First-principles data

compound & symmetry & theory & cell volume [Å³] & number of formula units Z \\
\hline
SnSi$_{7}$C$_{8}$ & Cm & DFT (PBEsol) & 351.1 & 2 \\